First-principles data

DFT (r2SCAN) predicts that BaSrAmSbO6 in P-1 has a unit cell volume of 304.4 Å³ and a number of atoms in the cell of 20.
DFT (r2SCAN) predicts that Cs2ZnGeSe4 in P4/nbm has a volume of the unit cell of 506.2 Å³, a number of formula units Z of 2 and a volume per atom of 31.64 Å³.
r2SCAN+D3(BJ) predicts that C8H4Br2O2 in C2/c has a conventional cell volume (Z = 4) of 826.8 Å³.
r2SCAN+U+rVV10 gives WNCl3 in P42nm a unit-cell volume (20 atoms) of 449.4 Å³.